Simulation summary

Crystal	Space group	Theory	CIE L*	CIELAB red-green coordinate a*	CIELAB b*	C* value in CIELAB color space
Zr6CBi	R-3	r²SCAN	77	-1	1	2
orthorhombic Sc<sub>5</sub>HfRu<sub>6</sub>	Immm, #71	r²SCAN	71	-8	1	8
tetragonal Zr<sub>2</sub>Pd<sub>9</sub>Ag	P4/mmm, #123	r²SCAN	84	-7	3	7
ScHfZnAl	P4mm	r²SCAN	80	0.00	0.00	1
tetragonal La<sub>2</sub>MnCuAs<sub>2</sub>O<sub>2</sub>	P-4m2, #115	r²SCAN	63	2	-4	4
rhombohedral CaIr<sub>6</sub>Al<sub>12</sub>	R-3m, #166	r²SCAN	70	-3	-1	3
ScSb2	Pnma	r²SCAN	80	-2	-1	2
AuZnIn	F-43m	r²SCAN	87	8	7	11
Ta4Nb3Sn	P4/mmm	r²SCAN	78	3	5	6
rhombohedral Pa<sub>2</sub>O<sub>4</sub>F	R-3m, #166	r²SCAN	40	0.00	-6	6
Sc5PtCu2	I4/mcm	r²SCAN	77	0.00	11	11
CaYMg2Au4	R-3m	r²SCAN	89	-1	13	13
Sc2NiIr	P4/mmm	r²SCAN	69	7	9	12
SrLaBi	P4/nmm	r²SCAN+rVV10	66	7	-10	13
hexagonal ZrCuAuAl	P6<sub>3</sub>mc, #186	r²SCAN	76	-2	-1	3
BaRh2	Fd-3m	r²SCAN	80	-2	14	15
orthorhombic HfCoIr	Imma, #74	r²SCAN	82	0.00	1	1
hexagonal Hf<sub>6</sub>PdBi<sub>2</sub>	P-62m, #189	r²SCAN	77	1	3	3
Fe2C	Pnnm	r²SCAN	76	0.00	1	1
hexagonal Y<sub>3</sub>AgCd<sub>3</sub>Ga<sub>2</sub>	P-62m, #189	r²SCAN	78	-1	0.00	1
monoclinic Y<sub>6</sub>AsSe<sub>5</sub>	C2/m, #12	r²SCAN	65	26	50	56
tetragonal ScFe<sub>2</sub>P<sub>2</sub>	I4/mmm, #139	r²SCAN	72	1	3	3
trigonal Cd<sub>2</sub>OS	P3m1, #156	r²SCAN	48	0.00	0.00	0.00
tetragonal Mg<sub>4</sub>HfPt<sub>15</sub>	P4/mmm, #123	r²SCAN	84	-4	1	4
orthorhombic SrMgAg<sub>2</sub>Ge	Imm2, #44	r²SCAN	77	-1	-5	5
tetragonal CoNi<sub>2</sub>	I4<sub>1</sub>/amd, #141	r²SCAN	85	1	-1	2
cubic LuNi<sub>2</sub>O<sub>4</sub>	Fd-3m, #227	r²SCAN+U	56	3	48	48
orthorhombic Sr<sub>2</sub>Cu<sub>5</sub>Si<sub>3</sub>	Ibam, #72	r²SCAN	81	-1	15	15
tetragonal Ca<sub>2</sub>Pd<sub>3</sub>PtGa<sub>4</sub>	P-4m2, #115	r²SCAN	88	-2	11	12
ScNb5Ru6	P2/m	r²SCAN	80	-2	-2	2
tetragonal MgZr<sub>3</sub>Rh<sub>2</sub>	P4mm, #99	r²SCAN	77	2	-2	3
tetragonal BaU<sub>4</sub>O<sub>10</sub>	I4/mmm, #139	r²SCAN+U	47	0.00	-5	5